Simulation summary

| Compound | Symmetry | Method | Remark | Result |
|---|---|---|---|---|
| ordered Cd$_{0.5}$Zn$_{0.5}$WO$_4$ | No. 3 | DFT-PBE | - | volume of the conventional unit cell (12 atoms) 147.8 Å³ |
| orthorhombic YVO$_3$ | - | DFT-r2SCAN | - | volume of the conventional unit cell (Z = 4) 224.4 Å³ |
| Ga$_2$BiSb | No. 122 | r2SCAN+rVV10 | - | volume of the conventional unit cell (16 atoms) 478.7 Å³ |
| TlLaTe$_2$ | No. 160 | DFT-r2SCAN | - | volume of the conventional unit cell (hexagonal axes, 12 atoms) 466.4 Å³; volume per atom 38.87 Å³ |
| LaPaO$_4$ | No. 141 | DFT-r2SCAN | - | volume of the conventional unit cell (Z = 4) 336.5 Å³ |
| HgPo | Pnnm | r2SCAN+rVV10 | - | volume of the conventional unit cell (Z = 4) 284.1 Å³ |
| AuInTe$_4$ | No. 2 | DFT-r2SCAN | - | volume of the conventional unit cell 181.3 Å³; number of atoms in the cell 6; volume per atom 30.22 Å³ |
| OsTlOCl4 | C2/m | r2SCAN+rVV10 | - | volume of the conventional unit cell (14 atoms) 301.2 Å³; volume per atom 21.51 Å³ |
| Mg$_4$Ga$_2$N | No. 141 | DFT-PBEsol | - | volume of the conventional unit cell 451.7 Å³; number of formula units Z 4 |
| YRhPb | P4/nmm | PET-OMat-S (machine-learned potential) | - | volume of the conventional unit cell 141.5 Å³; number of formula units Z 2; volume per atom 23.59 Å³ |
| CuIn$_4$AlS$_8$ | No. 111 | PET-OMat-S (machine-learned potential) | - | volume of the conventional unit cell (Z = 1) 349.2 Å³ |
| Ru$_2$CoNiSi$_8$ | No. 160 | DFT-PBEsol | - | volume of the conventional unit cell (hexagonal axes) 493.9 Å³; number of formula units Z 3 |
| CsRbY2Se4 | P-6m2 | DFT-PBEsol | - | volume of the conventional unit cell 243.1 Å³; number of atoms in the cell 8 |
| Rb$_2$LiTlF$_6$ | No. 225 | DFT-r2SCAN | - | volume of the conventional unit cell (40 atoms) 612.8 Å³ |
| Zr$_4$Bi$_2$Sb | No. 122 | DFT-r2SCAN | - | volume of the conventional unit cell 673.7 Å³; number of atoms in the cell 28 |
| W$_2$HfSnS$_8$ | No. 12 | DFT-PBE | - | volume of the conventional unit cell 532.1 Å³; number of formula units Z 2 |
| SrPdZn$_4$ | No. 187 | HSE12s | - | volume of the conventional unit cell 115.4 Å³; number of atoms in the cell 6; volume per atom 19.23 Å³ |
| SrSnO3 | Cmcm | DFT-r2SCAN | - | volume of the conventional unit cell 530.4 Å³; number of atoms in the cell 40 |
| In$_2$PAs | No. 122 | PET-OMat-S (machine-learned potential) | - | volume of the conventional unit cell 447.9 Å³; number of formula units Z 4; volume per atom 28.00 Å³ |
| Hf$_2$NbMn$_3$ | No. 166 | HSE03 | doubtful | volume of the conventional unit cell (hexagonal axes) 327.4 Å³; number of formula units Z 3 |
| LiPtGa$_2$ | No. 225 | DFT-PBE | - | volume of the conventional unit cell 237.6 Å³; number of atoms in the cell 16 |
| RbAuSb | No. 63 | DFT-r2SCAN | - | volume of the conventional unit cell (24 atoms) 862.6 Å³; volume per atom 35.94 Å³ |
| MnP-type ZrTe | Pnma | DFT-PBE | - | volume of the conventional unit cell (Z = 4) 197.9 Å³ |
| Au$_3$Ag | No. 139 | DFT (LDA) | - | volume of the conventional unit cell (Z = 2) 131.9 Å³ |
| Zn2GaSn | I-42d | DFT-r2SCAN | - | volume of the conventional unit cell 323.8 Å³; number of formula units Z 4 |
| ordered Hf$_{0.25}$Zr$_{0.75}$RuCo$_4$ | No. 215 | PET-OMat-S (machine-learned potential) | - | volume of the conventional unit cell (24 atoms) 311.1 Å³ |
| CaBaS2 | R-3m | SevenNet-0+D3(BJ) (machine-learned potential) | - | volume of the conventional unit cell (hexagonal axes, 12 atoms) 326.2 Å³ |
| CaMgGa | P-62m | DFT-r2SCAN | - | volume of the conventional unit cell 218.2 Å³; number of formula units Z 3; volume per atom 24.24 Å³ |
| Er$_2$MnB$_4$ | No. 72 | DFT-PBE | - | volume of the conventional unit cell (Z = 4) 418.6 Å³; volume per atom 14.95 Å³ |
| hexagonal close-packed rhenium | - | LAK | - | volume of the conventional unit cell 29.99 Å³; number of atoms in the cell 2; volume per atom 15.00 Å³ |
| TaMnCoAl | No. 216 | DFT-PBEsol | - | volume of the conventional unit cell (Z = 4) 203.0 Å³; volume per atom 12.68 Å³ |
| W5Mo4 | C2/m | DFT-PBEsol | - | volume of the conventional unit cell 279.5 Å³; number of atoms in the cell 18 |